Simulation summary

* cubic AlCo2 in Fd-3m, cubic: HSE06 (remark: another spin order may be lower) net moment per formula unit 3.50 μB
* tetragonal Ba3Cu2O4F2 in I4/mmm, tetragonal: r2SCAN magnetic moment per formula unit 0.00 μB
* hexagonal CsKHg2F6 in P6_3/mmc, hexagonal: r2SCAN total magnetic moment 0.00 μB per formula unit
* trigonal InMnVBr6 in P312, trigonal: r2SCAN (remark: another spin order may be lower) magnetic moment 7.02 μB/formula unit
* ScOF in Pca21: r2SCAN+rVV10 magnetic moment per formula unit 0.00 μB
* orthorhombic Na2Tl in Immm, orthorhombic: r2SCAN net magnetic moment per f.u. 0.00 Bohr magnetons
* monoclinic CrFe2Pd8 in C2/m, monoclinic: HISS (remark: not the ground state) magnetic moment per formula unit 11.93 μB
* monoclinic Cu2MoO5 in C2/m, monoclinic: r2SCAN total spin moment per formula unit 0.00 μB
* monoclinic BaNiP2 in P2_1/c, monoclinic: r2SCAN magnetic moment 0.00 μB per formula unit
* MnRuIr2 in I4/mmm: r2SCAN magnetic moment 0.00 μB/formula unit
* monoclinic Gd3TiO6 in P2_1/c, monoclinic: r2SCAN+U (remark: the magnetic order is undecided) total magnetic moment 6.0 μB per formula unit
* orthorhombic NaRhIn2 in Cmcm, orthorhombic: r2SCAN total magnetic moment per formula unit 0.00 μB
* monoclinic Gd4U2O11 in C2, monoclinic: r2SCAN+U total spin moment 2.00 μB per formula unit
* Li2MnS3 in C2/m: r2SCAN magnetic moment per formula unit 0.00 μB
* MnFePtNi9 in P4mm: PBE (remark: another spin order may be lower) magnetic moment per formula unit 11.93 μB
* rhombohedral cesium zinc borate fluoride in R32, rhombohedral: r2SCAN+rVV10 net moment 0.00 μB/formula unit
* tetragonal Sc3Mg2 in P4/mmm, tetragonal: r2SCAN magnetic moment per formula unit 0.00 μB
* cubic Sr15PbGe16O48 in Fm-3m, cubic: r2SCANh net moment per formula unit 0.00 μB
* tetragonal Lu4FeCo3C4 in P-4m2, tetragonal: r2SCAN magnetic moment per formula unit 0.00 μB
* orthorhombic ZrPtGe in Pnma, orthorhombic: r2SCAN net magnetic moment 0.00 μB/formula unit
* NaVI3 in P63/mmc: PBEsol+SOC (remark: not the ground state) magnetic moment 3.00 μB/formula unit
* cubic Mg3MnS4 in P-43m, cubic: r2SCAN+rVV10 total magnetic moment 0.00 μB per formula unit
* monoclinic Hg2InTaO6 in P2_1/c, monoclinic: HSE06 total magnetic moment per formula unit 0.00 μB
* MgPtGe in F-43m: r2SCAN total spin moment 0.00 μB per formula unit
* cubic HfFe7Co16Sn7P in F-43m, cubic: r2SCAN magnetic moment per formula unit 45.00 μB
* tetragonal ScZrTi2Sb2 in I4mm, tetragonal: r2SCAN net magnetic moment 0.00 μB/formula unit
* tetragonal Sr2YPSe6 in I4/mcm, tetragonal: r2SCAN (remark: the magnetic order is undecided) magnetic moment per formula unit 0.00 μB
* BaSn2S2 in P-3m1: r2SCAN+rVV10 net moment per formula unit 0.00 μB
* Hf2Pd3Zn in C2/m: r2SCAN magnetic moment 0.00 μB per formula unit
* hexagonal CuAlSi in P6_3/mmc, hexagonal: r2SCAN net magnetic moment per f.u. 0.00 Bohr magnetons
* tetragonal Ru2Ir9Co in P4/mmm, tetragonal: LDA (VWN) (remark: doubtful) M_tot 0.30 μB per formula unit
* Li2PbMnCl6 in R-3: HISS (remark: another spin order may be lower) net magnetic moment 5.0 μB/formula unit